Simulation summary

formula, space group, functional, magnetic moment [μB/formula unit]
Rb2NpO4(O2), Immm, DFT (r2SCAN), 0.00